First-principles data

We ran DFT (r2SCAN) on AlCo4Ti3 (#123) and found that its total spin moment is 2.95 μB/formula unit. When CoInNbS3 (#11) is calculated with DFT (r2SCAN), the total spin moment is 0.00 μB/formula unit. When tetragonal dichromium boride is calculated with DFT (r2SCAN), the total spin moment is 0.00 μB/formula unit. When Ag16Al15AsTe8Se24 (P1) is calculated with DFT (r2SCAN), the total spin moment is 0.00 μB/formula unit. When EuCuSeF (P4/nmm) is calculated with DFT (PBEsol), the total spin moment is 7.00 μB/formula unit. We ran r2SCAN+U on EuO12SrW4 (#25) and found that its total spin moment is 5.98 μB/formula unit. We ran r2SCAN+rVV10 on AcCuO2 (R-3m) and found that its total spin moment is 0.00 μB/formula unit. When η-N2Ti3 is calculated with DFT (r2SCAN), the total spin moment is 0.00 μB/formula unit. We ran DFT (r2SCAN) on Bi2O4RbTl (#5) and found that its total spin moment is 0.00 μB/formula unit. When Al4CoNi2 (#123) is calculated with DFT (r2SCAN), the total spin moment is 1.47 μB/formula unit. We ran r2SCAN+rVV10 on GeHg4S6 (#9) and found that its total spin moment is 0.00 μB/formula unit. When Fe3Ni2Re3 (#38) is calculated with DFT (PBE) (remark: another spin order may be lower), the total spin moment is 3.96 μB/formula unit.